DFT results

orthorhombic Ca₄Pt₃Au (Pmm2) by DFT-r2SCAN -> electronic density of states N(EF) with SO coupling 0.29 per eV per atom
Cs2(SH)I (P21/m) by r2SCAN+rVV10 -> convex hull distance ΔE_hull 17 meV atom⁻¹, cohesion energy 2.97 eV atom⁻¹, ρ 4.13 g/cm³, formation energy E_f calculated with spin–orbit coupling (SOC) -1.282 eV atom⁻¹
amorphous Hf0.6Ga0.4O1.8 on Si by r2SCAN with hybrid band edges (remark: a learned potential made the glass; this method failed its lab check) -> conduction band offset (Hf₀.₆Ga₀.₄O₁.₈ relative to Si) 0.793 eV, valence band offset (barrier for holes) 3.866 eV
orthorhombic Cs₃LuAs₂ (Ibam) by DFT-r2SCAN -> non-SOC r2SCAN band gap 1.04 eV
Mn3Sn2 (Pnma) by DFT-r2SCAN -> stiffness coefficient c44 55.7 GPa, stiffness coefficient c55 45.8 GPa, stiffness coefficient c66 60.7 GPa
rhombohedral Cs₃Y₃HfS₈ (R-3m) by r2SCAN+rVV10 -> average Cs Bader charge 0.81 e, average Y Bader charge 2.03 e, average Hf Bader charge 2.29 e, average S Bader charge -1.35 e
ZrMn6Si6 (P6/mmm) by DFT-r2SCAN -> stiffness coefficient c11 354 GPa, stiffness coefficient c12 83.6 GPa, stiffness coefficient c13 67.4 GPa, stiffness coefficient c33 418 GPa, stiffness coefficient c44 114 GPa
tetragonal BaSr₃Hf₄O₁₂ (P4/mmm) by GW (G₀W₀@r2SCAN) -> calculated lowest direct bandgap 5.861 eV
glassy Si₀.₈₉B₀.₁₁OxNy (N/(N+O) = 0.1) by r2SCAN+rVV10 (remark: a learned potential made the glass; the cells have voids) -> longitudinal acoustic velocity 6.27 km/s, transverse speed of sound 3.77 km/s
Zr4C2SbS (P-6m2) by DFT-PBEsol (remark: doubtful: the average over energy may be far from the value at the Fermi level itself, and can even change the other way) -> density of states N(E) averaged over approximately EF ± 0.2 eV 0.344 states/eV per atom
triclinic YCuW₂O₈ (P-1) by r2SCAN shifted to the HSE06 gap -> long-wavelength index of refraction 2.23, high-frequency dielectric constant 4.97, real part of the complex refractive index at 589 nm 2.38, long-wavelength birefringence 0.297, birefringence at 589 nm 0.429, direct absorption onset at α = 1 μm⁻¹ 2.59 eV
trigonal Mg₃Pd₂Zn₂Ga₄ (P-3m1) by DFT-r2SCAN -> Vzz(Pd) 4.62 ×10²¹ V/m², palladium electric field gradient (EFG) asymmetry parameter 0.00, Pd quadrupolar coupling magnitude 73.8 MHz, highest zero-field quadrupole resonance frequency of the Pd nuclei 22.1 MHz, Vzz(Zn) 2.33 ×10²¹ V/m², zinc electric field gradient (EFG) asymmetry parameter 0.00
zinc-blende InP (F-43m), substitutional Zn impurity at the In site (ZnIn) by the study of a defect (r2SCAN+rVV10, against HSE06's band edges) -> energy of formation of the defect with the Fermi energy at the gap centre, in the growth limit that favours it 0.30 eV
rhombohedral Cs₃ThU₃Se₈ (R-3m) by r2SCAN+rVV10 -> atomic volume 36.0 Å3/atom
BaCd2SbAs (P3m1) by r2SCAN+rVV10 -> Sb quadrupolar coupling magnitude 1.82 MHz, highest zero-field quadrupole resonance frequency of the Sb nuclei 0.546 MHz, Vzz(As) -4.53 ×10²¹ V/m², arsenic electric field gradient (EFG) asymmetry parameter 0.00, As quadrupolar coupling magnitude 34.0 MHz, highest zero-field quadrupole resonance frequency of the As nuclei 17.0 MHz
monoclinic C₁₉H₁₆BrOP (P2₁) by r2SCAN+rVV10 -> calculated minimum direct band gap 3.38 eV
tetragonal SiSn (I-4), +1.6% biaxial strain in the (001) plane, other dimensions held by DFT-r2SCAN -> hole effective mass (harmonic mean over directions) 0.105 m0, strain energy per atom 6.104 meV atom⁻¹, average of the two in-plane principal stresses (tension taken as positive) 2.209 GPa
ScP₀.₅V₀.₅O₄ (I4₁/amd), substitutionally disordered alloy by DFT-HSE06 -> Ec(k ≈ (0, 0, 0.16)) − E_VBM 4.61 eV, energy gap to the conduction band edge at the zone-boundary point k = (0.5, 0.5, 0) 5.05 eV, Ec(k ≈ (0.57, 0.43, 0.43)) − E_VBM 5.07 eV
rhombohedral CrMoF₆ (R-3) by r2SCAN with spin–orbit coupling -> orbital contribution to the Cr magnetic moment with spins oriented along the c axis -0.025 μB, orbital contribution to the Mo magnetic moment with spins oriented along the c axis -0.072 μB, orbital moment per Cr atom (M ∥ a) -0.025 μB, orbital moment per Mo atom (M ∥ a) -0.074 μB
tetragonal Sr₂Rh₃As₄ (P4mm) by DFT-r2SCAN -> average Sr Bader charge 1.41 e, average Rh Bader charge -0.39 e, average As Bader charge -0.41 e
trigonal Co₂Al₂Ge (P-3m1) by DFT-r2SCAN -> G 98.2 GPa, tensile modulus 246 GPa, Poisson's coefficient ν 0.25, ρ 6.14 g/cm³, bulk modulus of elasticity 165 GPa, universal anisotropy index A^U 0.13
monoclinic V₃O₅ (P2/c) by r2SCAN+DMFT at 600 K, paramagnetic -> largest DMFT instantaneous local moment m_inst along the spin quantisation axis 2.16 μB, largest long-time local moment (z component, paramagnetic DMFT) 1.93 μB
monoclinic NaLi₃PtO₄ (Cm) by DFT-r2SCAN -> alloy formation enthalpy from the I4/m parent compounds Li₄PtO₄ and Na₄PtO₄ 31.69 meV atom⁻¹
Al7PAs2Sb4 (R3m) by DFT-HSE06 -> lattice parameter a 4.191 Å, cell length c 72.07 Å, ρ 3.894 g/cm³, ⟨dNN⟩ 2.522 Å, shortest Al–neighbor distance in the first coordination shell 2.373 Å, longest center-to-vertex distance in the Al coordination polyhedron 2.664 Å
triclinic SrCa₇Mn₇TiO₂₃ (P1) by r2SCAN+U -> G 85.0 GPa, tensile modulus 218 GPa, Poisson's coefficient ν 0.28, ρ 4.53 g/cm³, bulk modulus of elasticity 168 GPa, universal anisotropy index A^U 0.11
monoclinic SrAg₂Te₂ (C2/c) by r2SCAN+rVV10 -> number of 4d electrons per silver atom in filled states 9.9, mean energy of the filled silver 4d states measured from the valence band edge -4.12 eV, number of 5s electrons per tellurium atom in filled states 1.8, mean energy of the filled tellurium 5s states measured from the valence band edge -11.01 eV, number of 5p electrons per tellurium atom in filled states 5.1, mean energy of the filled tellurium 5p states measured from the valence band edge -2.36 eV
monoclinic LiMn₂S₄ (P2/m) by DFT-r2SCAN -> calculated band gap Eg 0.00 eV
CrMoSi2C4 (P3m1) by PET-OMat-S (machine-learned potential) -> ΔHf 0.16 eV atom⁻¹
R-3m Th3N4(0001) on Cmce BaB2Se6(001) by r2SCAN+rVV10 -> work of separation 0.49 J m⁻², minimum distance across the interface d_min 2.83 Å, interface dipole Δ -0.42 eV
orthorhombic HfO₂ (Pca2₁), -0.75% uniaxial strain along [001] by DFT-r2SCAN -> calculated band gap Eg 4.96 eV; vs experiment: unstrained HfO2 (phase not stated): band gap 6.0 eV
tetragonal BaGe₂As₂ (P4₂mc) by r2SCAN with spin–orbit coupling (remark: The undoped crystal's own electrons and holes change the coefficient by 10 μV/K or more up to 10¹⁸ per cm³ at 600 K and up to 10¹⁹ at 900 K, and the second set's often at heavier doping and lower temperature too. Those values hang on the gap, and on giving electrons and holes the same relaxation time. r2SCAN usually makes a gap too narrow. HSE06 gives these bands a gap of 0.69 eV) -> Seebeck coefficient α at 300 K without doping -40 μV K⁻¹, Seebeck coefficient α at 600 K without doping -36 μV K⁻¹, Seebeck coefficient α at 900 K without doping -28 μV K⁻¹
beta-Si₃N₄, silicon–nitrogen divacancy (VSi–VN) by DFT-HSE06 (remark: another spin is within 0.1 eV) -> defect magnetic moment μ in the q = +2 state 3 μB